Calculated properties

Task: estimate the r²SCAN result for Ba6Sn2Ge (space group No. 189).
Answer: Ba 5d PDOS at EF (states/eV/Ba atom) 0.017, Sn 5s PDOS at EF (states/eV/Sn atom) 0.00, Sn 5p PDOS at EF (states/eV/Sn atom) 0.033, Ge 4s PDOS at EF (states/eV/Ge atom) 0.005 and Ge 4p PDOS at EF (states/eV/Ge atom) 0.011

Task: estimate the r²SCAN result for La2Pd4AgGe3 (space group No. 115).
Answer: La 5d PDOS at EF (states/eV/La atom) 0.81, La 4f PDOS at EF (states/eV/La atom) 0.097, Pd 4d PDOS at EF (states/eV/Pd atom) 0.32, Ag 4d PDOS at EF (states/eV/Ag atom) 0.085, Ge 4s PDOS at EF (states/eV/Ge atom) 0.051 and Ge 4p PDOS at EF (states/eV/Ge atom) 0.65

Q: What does r²SCAN give for La8RhIn3 (space group P63mc)?
A: The La 5d PDOS at EF (states/eV/La atom) is 0.42, the La 4f PDOS at EF (states/eV/La atom) is 0.058, the Rh 4d PDOS at EF (states/eV/Rh atom) is 0.17, the In 5s PDOS at EF (states/eV/In atom) is 0.011 and the In 5p PDOS at EF (states/eV/In atom) is 0.20.

Q: What does r²SCAN give for NpRu2 (space group No. 227)?
A: The Np 6d PDOS at EF (states/eV/Np atom) is 0.30, the Np 5f PDOS at EF (states/eV/Np atom) is 1.06 and the Ru 4d PDOS at EF (states/eV/Ru atom) is 0.67.

Task: estimate the r²SCAN result for V2Os2Al (space group No. 139).
Answer: V 3d PDOS at EF (states/eV/V atom) 0.34, Os 5d PDOS at EF (states/eV/Os atom) 0.23 and Al 3p PDOS at EF (states/eV/Al atom) 0.049

Q: What does r²SCAN give for CaFe4As3 (space group No. 62)?
A: The Ca 3d PDOS at EF (states/eV/Ca atom) is 0.21, the Fe 3d PDOS at EF (states/eV/Fe atom) is 0.63, the As 4s PDOS at EF (states/eV/As atom) is 0.021 and the As 4p PDOS at EF (states/eV/As atom) is 0.29.

Task: estimate the r²SCAN result for Y2Ir2In (space group No. 71).
Answer: Y 4d PDOS at EF (states/eV/Y atom) 0.60, Ir 5d PDOS at EF (states/eV/Ir atom) 0.58, In 5s PDOS at EF (states/eV/In atom) 0.059 and In 5p PDOS at EF (states/eV/In atom) 0.59

Task: estimate the r²SCAN result for Mo2Ir2PtB5 (space group No. 44).
Answer: Mo 4d PDOS at EF (states/eV/Mo atom) 0.79, Ir 5d PDOS at EF (states/eV/Ir atom) 0.62, Pt 5d PDOS at EF (states/eV/Pt atom) 0.56 and B 2p PDOS at EF (states/eV/B atom) 0.093

Q: What does r²SCAN give for Zr5AuIn4 (space group No. 123)?
A: The Zr 4d PDOS at EF (states/eV/Zr atom) is 0.87, the Au 5d PDOS at EF (states/eV/Au atom) is 0.10, the In 5s PDOS at EF (states/eV/In atom) is 0.026 and the In 5p PDOS at EF (states/eV/In atom) is 0.13.

Task: estimate the r2SCAN+U result for MgNi2O4 (space group Pmmn).
Answer: Ni 3d PDOS at EF (states/eV/Ni atom) 0.032 and O 2p PDOS at EF (states/eV/O atom) 0.034

Q: What does r²SCAN give for ordered Mn2NiGe0.5Si0.5 (space group No. 115)?
A: The Mn 3d PDOS at EF (states/eV/Mn atom) is 0.45, the Ni 3d PDOS at EF (states/eV/Ni atom) is 0.48, the Ge 4s PDOS at EF (states/eV/Ge atom) is 0.017, the Ge 4p PDOS at EF (states/eV/Ge atom) is 0.15 and the Si 3p PDOS at EF (states/eV/Si atom) is 0.27.

Q: What does r²SCAN give for Ca3ScPt4 (space group No. 123)?
A: The Ca 3d PDOS at EF (states/eV/Ca atom) is 0.20, the Sc 3d PDOS at EF (states/eV/Sc atom) is 0.64 and the Pt 5d PDOS at EF (states/eV/Pt atom) is 0.18.

Task: estimate the r2SCAN+rVV10 result for CoFeSe4 (space group No. 10).
Answer: Co 3d PDOS at EF (states/eV/Co atom) 0.47, Fe 3d PDOS at EF (states/eV/Fe atom) 0.85 and Se 4p PDOS at EF (states/eV/Se atom) 0.34

Q: What does r²SCAN give for MgPd3 (space group I4/mmm)?
A: The Pd 4d PDOS at EF (states/eV/Pd atom) is 0.50.

Q: What does r²SCAN give for ScFe22B6 (space group No. 225)?
A: The Sc 3d PDOS at EF (states/eV/Sc atom) is 0.31, the Fe 3d PDOS at EF (states/eV/Fe atom) is 0.50 and the B 2p PDOS at EF (states/eV/B atom) is 0.15.

Q: What does r²SCAN give for Ti3Rh2Au (space group No. 123)?
A: The Ti 3d PDOS at EF (states/eV/Ti atom) is 0.98, the Rh 4d PDOS at EF (states/eV/Rh atom) is 0.43 and the Au 5d PDOS at EF (states/eV/Au atom) is 0.11.